Calculated properties

NaGaCr2O8 (C2/m)
functional: DFT (r2SCAN)
bandgap pressure coefficient αP: 9.1 meV/GPa
calculated band gap volume deformation potential: -0.34 eV
calculated V(∂Eg^dir/∂V): -0.08 eV
bulk modulus: 37.1 GPa

monoclinic Bi1 Na3 O4 (P2/c)
functional: DFT (r2SCAN)
bandgap pressure coefficient αP: 34.9 meV/GPa
calculated band gap volume deformation potential: -2.38 eV
calculated V(∂Eg^dir/∂V): -2.78 eV
bulk modulus: 68.2 GPa

trigonal ordered Mg0.5Cd0.5S (P3m1)
functional: DFT (r2SCAN)
bandgap pressure coefficient αP: 50.8 meV/GPa
calculated band gap volume deformation potential: -3.04 eV
calculated V(∂Eg^dir/∂V): -3.04 eV
bulk modulus: 59.8 GPa

BaSn(AsO4)2 (C2/m)
functional: DFT (r2SCAN)
bandgap pressure coefficient αP: 58.8 meV/GPa
calculated band gap volume deformation potential: -2.89 eV
calculated V(∂Eg^dir/∂V): -2.17 eV
bulk modulus: 49.1 GPa

orthorhombic sodium sulfide (Na2S) (Pnma)
functional: DFT (r2SCAN)
bandgap pressure coefficient αP: 112 meV/GPa
calculated band gap volume deformation potential: -3.47 eV
calculated V(∂Eg^dir/∂V): -3.47 eV
bulk modulus: 30.9 GPa
lab value: Na2S (antifluorite, Fm-3m): bulk modulus 49.4 GPa

monoclinic cesium tetraiodoferrate(III) (CsFeI4) (P2_1/c)
functional: r²SCAN+U+rVV10
bandgap pressure coefficient αP: -81.4 meV/GPa
calculated band gap volume deformation potential: 0.87 eV
calculated V(∂Eg^dir/∂V): 0.84 eV
logarithmic volume derivative of the magnetic moment: 0.08
bulk modulus: 10.7 GPa

Sr4SnSe5 (I4)
functional: r²SCAN+rVV10
bandgap pressure coefficient αP: -112 meV/GPa
calculated band gap volume deformation potential: 5.04 eV
calculated V(∂Eg^dir/∂V): 3.87 eV
bulk modulus: 44.9 GPa

monoclinic Co1 Cr1 O6 Y2 (P2_1/c)
functional: r²SCAN+U
bandgap pressure coefficient αP: 5.7 meV/GPa
calculated band gap volume deformation potential: -1.16 eV
calculated V(∂Eg^dir/∂V): -0.89 eV
logarithmic volume derivative of the magnetic moment: 1.00
bulk modulus: 203 GPa

K3BS3O12 (Ibca)
functional: DFT (r2SCAN)
bandgap pressure coefficient αP: 94.7 meV/GPa
calculated band gap volume deformation potential: -2.73 eV
calculated V(∂Eg^dir/∂V): -2.73 eV
bulk modulus: 28.8 GPa

triclinic La2 O7 Pb4 (P-1)
functional: r²SCAN+rVV10
bandgap pressure coefficient αP: -137 meV/GPa
calculated band gap volume deformation potential: 4.15 eV
calculated V(∂Eg^dir/∂V): 3.06 eV
bulk modulus: 30.2 GPa

orthorhombic Cr1 P1 S3 (Pnma)
functional: r²SCAN+rVV10
bandgap pressure coefficient αP: -20.0 meV/GPa
calculated band gap volume deformation potential: 0.45 eV
calculated V(∂Eg^dir/∂V): 0.34 eV
logarithmic volume derivative of the magnetic moment: 0.13
bulk modulus: 22.6 GPa